Calculated properties

tetragonal ZrTi2CuO (I4/mcm) | r²SCAN | average volume per atom: 14 Å3/atom